When monoclinic NiLa4Se3 in P2/c is calculated with r²SCAN+rVV10, the 4p orbital population per Se atom (occupied states) is 4.5 and the centroid of the occupied Se 4p PDOS (E_F = 0) is -4.06 eV.